Simulation summary

DFT-r2SCAN run on TmHg (Pm-3m) finished: unit cell volume (Z = 1) = 48.16 Å³, volume per atom = 24.08 Å³
PET-OMat-S (machine-learned potential) run on LaPt₂SnP (P4/nmm) finished: unit cell volume (10 atoms) = 206.6 Å³
PET-OMAD-S (machine-learned potential) run on YAgTe₂ (C2/m) finished: volume of the conventional unit cell (16 atoms) = 468.8 Å³, volume per atom = 29.30 Å³
DFT-PBEsol run on AlCo₂Ni (P4/mmm) finished: unit cell volume = 43.88 Å³, number of formula units Z = 1, volume per atom = 10.97 Å³
DFT-HSE06 run on ordered LaInTe₀.₅Se₁.₅ (Pm) finished: unit-cell volume = 220.2 Å³, number of atoms in the cell = 8
DFT-r2SCAN run on corundum-type In2O3 (R-3c) finished: volume of the conventional unit cell (hexagonal axes, 30 atoms) = 382.6 Å³
DFT-r2SCAN run on Rb₂AgNbS₄ (Fddd) finished: unit cell volume (Z = 8) = 1930 Å³
PET-MAD-S 1.6 (machine-learned potential) run on CuBiS2 (Pnma) finished: unit-cell volume (Z = 4) = 352.9 Å³, volume per atom = 22.05 Å³
optPBE-vdW run on Ta₂Rh₂In (I4/mmm) finished: unit cell volume (10 atoms) = 174.1 Å³
rVV10 run on Sn₃S₅Se (R3) finished: unit cell volume (hexagonal axes, 27 atoms) = 653.0 Å³
r²SCAN+rVV10 run on AuSb₄P₅ (P2₁) finished: unit cell volume = 1902 Å³, number of atoms in the cell = 80
PET-OMat-S (machine-learned potential) run on LaCo2Ga2B (P4/mmm) finished: volume of the conventional unit cell (6 atoms) = 91.79 Å³
vdW-DF3-opt1 run on TlAsTe₂ (R3m) finished: unit cell volume (hexagonal axes) = 363.3 Å³, number of formula units Z = 3
DFT-HSE06 run on ZnBe₃O₄ (Pmn2₁) finished: unit-cell volume = 126.4 Å³, number of formula units Z = 2, volume per atom = 7.900 Å³
r²SCAN+D3(BJ) run on Mg₂SiO₄ (magnesium orthosilicate) (Fddd) finished: unit-cell volume = 575.7 Å³, number of formula units Z = 8, volume per atom = 10.28 Å³
DFT-r2SCAN run on Zr₈Ge₃Si₁₂P (Pmm2) finished: cell volume V = 408.2 Å³, number of atoms in the cell = 24
r²SCAN+rVV10 run on Ag₂CoAl₃ (P4/mmm) finished: unit cell volume (6 atoms) = 86.44 Å³
DFT-r2SCAN run on Na3Fe2N4 (P-1) finished: cell volume (Z = 2) = 232.2 Å³, volume per atom = 12.90 Å³
DFT-PBEsol run on HfV3B8 (P6/mmm) finished: conventional cell volume (Z = 1) = 98.05 Å³
PET-OMat-S (machine-learned potential) run on WSi (P-6m2) finished: unit-cell volume = 29.80 Å³, number of atoms in the cell = 2
DFT-r2SCAN run on V₆BiSb₃ (R3m) finished: volume of the conventional unit cell (hexagonal axes) = 540.7 Å³, number of formula units Z = 3, volume per atom = 18.02 Å³
DFT-PBE run on orthorhombic palladium monosilicide finished: unit-cell volume (8 atoms) = 120.4 Å³
PET-OMat-S (machine-learned potential) run on PtFeNiAl (F-43m) finished: unit cell volume (16 atoms) = 211.9 Å³
DFT-r2SCAN run on ScPaMoO₆ (P-31c) finished: cell volume V (Z = 2) = 230.2 Å³